{"compound": "HfNb4Mo5", "space_group": "P4/mmm", "method": "DFT (r2SCAN)", "energy width ΔE of the hyperbolic window [eV]": 0.00, "⟨ε2^inter⟩ (800–2500 nm)": 39}
{"compound": "La8In2Bi", "space_group": "C2/m", "method": "DFT (r2SCAN)", "energy width ΔE of the hyperbolic window [eV]": 0.00, "⟨ε2^inter⟩ (800–2500 nm)": 49}
{"compound": "Zn2In2Ga3", "space_group": "C2/m", "method": "DFT (r2SCAN)", "energy width ΔE of the hyperbolic window [eV]": 0.00, "⟨ε2^inter⟩ (800–2500 nm)": 91}
{"compound": "Sr6RhPt", "space_group": "Amm2", "method": "r²SCAN+rVV10", "energy width ΔE of the hyperbolic window [eV]": 0.00, "⟨ε2^inter⟩ (800–2500 nm)": 28}
{"compound": "BaCa4Au5", "space_group": "P4/mmm", "method": "DFT (r2SCAN)", "energy width ΔE of the hyperbolic window [eV]": 0.00, "⟨ε2^inter⟩ (800–2500 nm)": 17}
{"compound": "BaPt2Al", "space_group": "Pmmn", "method": "DFT (r2SCAN)", "energy width ΔE of the hyperbolic window [eV]": 0.24, "⟨ε2^inter⟩ (800–2500 nm)": 16}
{"compound": "Pd3Pt4Al2", "space_group": "C2/m", "method": "DFT (r2SCAN)", "energy width ΔE of the hyperbolic window [eV]": 0.00, "⟨ε2^inter⟩ (800–2500 nm)": 49}
{"compound": "SrLaPt2Zn2", "space_group": "P-3m1", "method": "DFT (r2SCAN)", "energy width ΔE of the hyperbolic window [eV]": 0.00, "⟨ε2^inter⟩ (800–2500 nm)": 27}
{"compound": "Y2MnAg", "space_group": "P4/mmm", "method": "DFT (r2SCAN)", "energy width ΔE of the hyperbolic window [eV]": 0.00, "⟨ε2^inter⟩ (800–2500 nm)": 29}
{"compound": "YFe3Co2", "space_group": "P6/mmm", "method": "DFT (r2SCAN)", "energy width ΔE of the hyperbolic window [eV]": 0.00, "⟨ε2^inter⟩ (800–2500 nm)": 38}
{"compound": "Hf2RuAu", "space_group": "P4/mmm", "method": "DFT (r2SCAN)", "energy width ΔE of the hyperbolic window [eV]": 0.00, "⟨ε2^inter⟩ (800–2500 nm)": 29}
{"compound": "Sc2RhIrAl4", "space_group": "Amm2", "method": "DFT (r2SCAN)", "energy width ΔE of the hyperbolic window [eV]": 0.00, "⟨ε2^inter⟩ (800–2500 nm)": 34}
{"compound": "AgZn4Ga5", "space_group": "C2/m", "method": "DFT (r2SCAN)", "energy width ΔE of the hyperbolic window [eV]": 0.00, "⟨ε2^inter⟩ (800–2500 nm)": 78}
{"compound": "PtZn5", "space_group": "P-62m", "method": "DFT (r2SCAN)", "energy width ΔE of the hyperbolic window [eV]": 0.00, "⟨ε2^inter⟩ (800–2500 nm)": 33}
{"compound": "Hf4CoP", "space_group": "P4/mcc", "method": "DFT (r2SCAN)", "energy width ΔE of the hyperbolic window [eV]": 0.00, "⟨ε2^inter⟩ (800–2500 nm)": 45}
{"compound": "Ag4Zn5Ga2", "space_group": "C2/m", "method": "DFT (r2SCAN)", "energy width ΔE of the hyperbolic window [eV]": 0.00, "⟨ε2^inter⟩ (800–2500 nm)": 61}
{"compound": "SrPd2AlSn", "space_group": "P4/nmm", "method": "DFT (r2SCAN)", "energy width ΔE of the hyperbolic window [eV]": 0.00, "⟨ε2^inter⟩ (800–2500 nm)": 33}
{"compound": "Zr2Zn2C", "space_group": "R-3m", "method": "DFT (r2SCAN)", "energy width ΔE of the hyperbolic window [eV]": 0.00, "⟨ε2^inter⟩ (800–2500 nm)": 34}
{"compound": "Ca5Pt2Ga", "space_group": "I4/mcm", "method": "DFT (r2SCAN)", "energy width ΔE of the hyperbolic window [eV]": 0.00, "⟨ε2^inter⟩ (800–2500 nm)": 33}
{"compound": "V5Mo4", "space_group": "I4/mmm", "method": "DFT (r2SCAN)", "energy width ΔE of the hyperbolic window [eV]": 0.00, "⟨ε2^inter⟩ (800–2500 nm)": 42}
{"compound": "HoNiGa2", "space_group": "Cmcm", "method": "DFT (r2SCAN)", "energy width ΔE of the hyperbolic window [eV]": 0.00, "⟨ε2^inter⟩ (800–2500 nm)": 26}
{"compound": "LaAu2GaAl", "space_group": "P4/nmm", "method": "DFT (r2SCAN)", "energy width ΔE of the hyperbolic window [eV]": 0.00, "⟨ε2^inter⟩ (800–2500 nm)": 28}
{"compound": "YCu2ZnGa", "space_group": "Imm2", "method": "DFT (r2SCAN)", "energy width ΔE of the hyperbolic window [eV]": 0.00, "⟨ε2^inter⟩ (800–2500 nm)": 32}
{"compound": "SrPtIn4", "space_group": "Cmcm", "method": "DFT (r2SCAN)", "energy width ΔE of the hyperbolic window [eV]": 0.00, "⟨ε2^inter⟩ (800–2500 nm)": 43}
{"compound": "Co3Be2Ge", "space_group": "P-3m1", "method": "DFT (r2SCAN)", "energy width ΔE of the hyperbolic window [eV]": 0.00, "⟨ε2^inter⟩ (800–2500 nm)": 19}
{"compound": "CaMg8Al4", "space_group": "I4/mmm", "method": "DFT (r2SCAN)", "energy width ΔE of the hyperbolic window [eV]": 0.00, "⟨ε2^inter⟩ (800–2500 nm)": 68}
{"compound": "La3Pt4Ga2", "space_group": "C2/m", "method": "DFT (r2SCAN)", "energy width ΔE of the hyperbolic window [eV]": 0.00, "⟨ε2^inter⟩ (800–2500 nm)": 39}
{"compound": "BaCaPt2Zn2", "space_group": "P-3m1", "method": "DFT (r2SCAN)", "energy width ΔE of the hyperbolic window [eV]": 0.00, "⟨ε2^inter⟩ (800–2500 nm)": 23}
{"compound": "Ca2Ag2Au", "space_group": "C2/m", "method": "DFT (r2SCAN)", "energy width ΔE of the hyperbolic window [eV]": 0.00, "⟨ε2^inter⟩ (800–2500 nm)": 33}
{"compound": "Sr2Au4In3Sn", "space_group": "P-4m2", "method": "DFT (r2SCAN)", "energy width ΔE of the hyperbolic window [eV]": 0.00, "⟨ε2^inter⟩ (800–2500 nm)": 43}
{"compound": "La2Ir4Ga3Ge", "space_group": "P-4m2", "method": "DFT (r2SCAN)", "energy width ΔE of the hyperbolic window [eV]": 0.00, "⟨ε2^inter⟩ (800–2500 nm)": 31}
{"compound": "CaMg9Zn3", "space_group": "C2/m", "method": "DFT (r2SCAN)", "energy width ΔE of the hyperbolic window [eV]": 0.00, "⟨ε2^inter⟩ (800–2500 nm)": 64}